DFT results

GaAl$_{4}$P$_{2}$As$_{3}$ (space group Imm2, no. 44); PBEsol; cell volume V 436.9 Å³; number of formula units Z 2
Al$_{2}$Si$_{2}$O$_{7}$ (space group C2/c, no. 15); r2SCAN; unit cell volume (44 atoms) 462.0 Å³
Au$_{2}$SbTe (space group R$\bar{3}$m, no. 166); MACE-MPA-0 (machine-learned potential); cell volume (hexagonal axes) 291.9 Å³; number of formula units Z 3
PdRuCo4Pt2 (space group P2/m); PBEsol; volume of the conventional unit cell (Z = 1) 101.8 Å³
Ba4SO3 (space group P-43m); PBEsol; unit cell volume 226.9 Å³; number of formula units Z 1
Co$_{5}$Pd$_{3}$ (space group P4/nmm, no. 129); r2SCAN; cell volume 200.6 Å³; number of formula units Z 2
CsCl-type AgGd; LDA; unit-cell volume (2 atoms) 45.33 Å³
MoPF (space group P$\bar{6}$m2, no. 187); rev-vdW-DF2; volume of the unit cell (6 atoms) 89.22 Å³; volume per atom 14.87 Å³
Sr$_{4}$CaPtTl$_{2}$ (space group Fmmm, no. 69); r2SCAN; unit cell volume (64 atoms) 2244 Å³
Pt$_{2}$CuAl (space group P4/mmm, no. 123); LDA; unit cell volume (Z = 1) 53.22 Å³; volume per atom 13.31 Å³
Co4AsP3SeS3 (space group R3); r2SCAN; cell volume (hexagonal axes, 36 atoms) 498.1 Å³
SrCo2Al9 (space group P6/mmm); r²SCAN+rVV10; unit cell volume (Z = 1) 207.1 Å³; volume per atom 17.26 Å³
BaSi$_{2}$ (space group P6$_{3}$mc, no. 186); PBEsol; unit-cell volume 154.4 Å³; number of formula units Z 2; volume per atom 25.73 Å³
VAs$_{2}$ (space group P6$_{2}$22, no. 180); PBEsol; cell volume V 135.7 Å³; number of atoms in the cell 9; volume per atom 15.08 Å³
Ta$_{5}$Fe$_{4}$Cu (space group P4/mmm, no. 123); PET-OMat-S (machine-learned potential); unit cell volume (Z = 1) 145.1 Å³
PtGe$_{2}$O$_{4}$ (space group P2$_{1}$/c, no. 14); r²SCAN+rVV10; unit cell volume 166.2 Å³; number of atoms in the cell 14
K$_{4}$AlSe$_{3}$ (space group C2/m, no. 12); r²SCAN+rVV10; volume of the conventional unit cell (Z = 4) 1024 Å³; volume per atom 32.01 Å³
TiRe24Ga4 (space group I-43m); r2SCAN; volume of the unit cell (58 atoms) 874.1 Å³
ScCo$_{6}$Ge$_{6}$ (space group P6/mmm, no. 191); PBEsol; unit cell volume 164.8 Å³; number of atoms in the cell 13; volume per atom 12.67 Å³
fluorite-type CoSi$_{2}$ (space group Fm$\bar{3}$m, no. 225); SevenNet-l3i5 (machine-learned potential); cell volume V (12 atoms) 154.6 Å³
ScCuZnP$_{2}$ (space group P3m1, no. 156); r2SCAN; cell volume (Z = 1) 81.20 Å³
Li$_{4}$HfCO$_{6}$ (space group C2, no. 5); r2SCAN; cell volume (24 atoms) 258.2 Å³
La$_{2}$YScO$_{6}$ (space group R3, no. 146); HSE06; unit-cell volume (hexagonal axes) 453.3 Å³; number of atoms in the cell 30; volume per atom 15.11 Å³
PbSi$_{4}$C$_{5}$ (space group P3m1, no. 156); r2SCAN; unit cell volume 117.4 Å³; number of atoms in the cell 10